Calculated properties

According to r2SCAN with HSE06 band edges, the α-FeSi2/AlSb(110) contact (remark: this method failed a lab check: a barrier's change between two contacts on one III–V crystal; this method failed a lab check: a barrier's change between two nitrides or other such compounds on Si or Ge) has an n-type Schottky barrier of 1.32 eV and a p-type Schottky barrier of 0.26 eV. According to r2SCAN+rVV10 with HSE06 band edges, an orthorhombic Hf3AlN(010)/tetragonal ZrO2(100) Schottky contact (remark: this method failed a lab check: a barrier's change between two metals on one substrate) has an n-type Schottky barrier of 0.94 eV and a p-type Schottky barrier of 4.76 eV. According to DFT (r2SCAN), B substituting for Si at the CoSi2(110)/Si(110) interface (1.59×10¹⁴ atoms/cm²) (remark: another sort of site lies lower; the Fermi level reaches a band edge; an idealized interface; this method failed its lab check) has a Φ_Bn of 0.75 eV and a Schottky barrier height to p-type material, φ_Bp of 0.03 eV. According to r2SCAN+rVV10 with HSE06 band edges, R-3m PdCoO2(0001) on P42/m La2Pd2O5(110) (remark: this method failed a lab check: a barrier's change between two metals on one substrate) has an n-type Schottky barrier of 1.04 eV and a p-type Schottky barrier of 1.82 eV. At the r2SCAN+rVV10 with HSE06 band edges level, a cubic LuPd(111)/rhombohedral MgPSe3(0001) Schottky contact (remark: this method failed a lab check: a barrier's change between two metals on one substrate) shows an n-type Schottky barrier of 0.901 eV and a p-type Schottky barrier of 2.10 eV. According to r2SCAN with HSE06 band edges, the Sc2Pt/CdSe(0001) contact (remark: this method failed its lab check) has an n-type Schottky barrier of -0.41 eV and a p-type Schottky barrier of 1.82 eV. At the r2SCAN+rVV10 with HSE06 band edges level, a tetragonal TiAl(101)/cubic CaO(100) Schottky contact (remark: this method failed a lab check: a barrier's change between two metals on one substrate) shows an n-type Schottky barrier of 1.68 eV and a p-type Schottky barrier of 3.64 eV. According to r2SCAN with HSE06 band edges, ScNiGa2 on Si(111) (remark: this method failed its lab check) has an n-type Schottky barrier of 0.33 eV and a p-type Schottky barrier of 0.79 eV. At the r2SCAN with HSE06 band edges level, Hf2Pd on N-terminated diamond(110) (remark: this method failed its lab check) shows an n-type Schottky barrier of 2.66 eV and a p-type Schottky barrier of 2.63 eV. At the r2SCAN+rVV10 with HSE06 band edges level, Ir(111) on SrMoO4(112) (scheelite structure) shows an n-type Schottky barrier of 1.68 eV. At the r2SCAN+rVV10 with HSE06 band edges level, a tetragonal TiSb2(101)/hexagonal CdSe(10-10) Schottky contact (remark: this method failed a lab check: a barrier's change between two metals on one substrate) shows an n-type Schottky barrier of 0.0798 eV and a p-type Schottky barrier of 1.38 eV. At the r2SCAN+rVV10 with HSE06 band edges level, a hexagonal C(0001)/tetragonal Ba3In2O6(001) Schottky contact (remark: this method failed a lab check: a barrier's change between two metals on one substrate) shows an n-type Schottky barrier of 1.40 eV and a p-type Schottky barrier of 0.720 eV. At the r2SCAN+rVV10 with HSE06 band edges level, Pm-3m PrCd(100) on Fm-3m CdO(100) (remark: this method failed a lab check: a barrier's change between two metals on one substrate; 4f levels left out) shows an n-type Schottky barrier of -1.45 eV and a p-type Schottky barrier of 2.33 eV. According to r2SCAN with HSE06 band edges, ScGa on AlN(10-10) (remark: this method failed its lab check) has an n-type Schottky barrier of 2.19 eV and a p-type Schottky barrier of 3.41 eV. According to r2SCAN+rVV10 with HSE06 band edges, a hexagonal Cr2AlC(10-10)/cubic GeTe(100) Schottky contact (remark: this method failed a lab check: a barrier's change between two metals on one substrate) has an n-type Schottky barrier of 0.14 eV and a p-type Schottky barrier of 0.14 eV. According to r2SCAN with HSE06 band edges, the Pt/c-BN(110) contact (remark: this method failed its lab check) has an n-type Schottky barrier of 3.08 eV and a p-type Schottky barrier of 2.70 eV. According to r2SCAN with HSE06 band edges, the Cd/AlGaSb2(001) contact (remark: this method failed a lab check: a barrier's change between two contacts on one III–V crystal; this method failed a lab check: a barrier's change between two nitrides or other such compounds on Si or Ge) has an n-type Schottky barrier of 0.66 eV and a p-type Schottky barrier of 0.18 eV. At the r2SCAN+rVV10 with HSE06 band edges level, a cubic Cu(111)/monoclinic HfO2(10-1) Schottky contact (remark: this method failed a lab check: a barrier's change between two metals on one substrate) shows an n-type Schottky barrier of 2.15 eV and a p-type Schottky barrier of 3.52 eV. At the r2SCAN with HSE06 band edges level, the Ni2Ge/GaAs(110) contact (remark: this method failed a lab check: a barrier's change between two contacts on one III–V crystal; this method failed a lab check: a barrier's change between two nitrides or other such compounds on Si or Ge) shows an n-type Schottky barrier of 0.550 eV and a p-type Schottky barrier of 0.676 eV. At the r2SCAN with hybrid band edges level, Zr0.6Hf0.4O2 on GaAs (remark: a learned potential made the glass; this method failed its lab check) shows a conduction band lineup (Zr0.6Hf0.4O2 measured from GaAs) of 1.685 eV and a valence band lineup (GaAs measured from Zr0.6Hf0.4O2) of 2.717 eV. At the r2SCAN+rVV10 with HSE06 band edges level, an orthorhombic CuSe2(010)/trigonal Nd2O3(0001) Schottky contact (remark: this method failed a lab check: a barrier's change between two metals on one substrate; 4f levels left out) shows an n-type Schottky barrier of 3.66 eV and a p-type Schottky barrier of 1.62 eV. At the r2SCAN with HSE06 band edges level, the Hf5Si3/Ge(111) contact shows an n-type Schottky barrier of 0.445 eV and a p-type Schottky barrier of 0.207 eV. At the r2SCAN+rVV10 with HSE06 band edges level, a hexagonal Ti(0001)/tetragonal BPO4(100) Schottky contact (remark: this method failed a lab check: a barrier's change between two metals on one substrate) shows an n-type Schottky barrier of 3.31 eV and a p-type Schottky barrier of 6.33 eV. At the r2SCAN with HSE06 band edges level, the LaPt2/InGaP2(110) contact (remark: this method failed its lab check) shows an n-type Schottky barrier of 0.79 eV and a p-type Schottky barrier of 0.94 eV.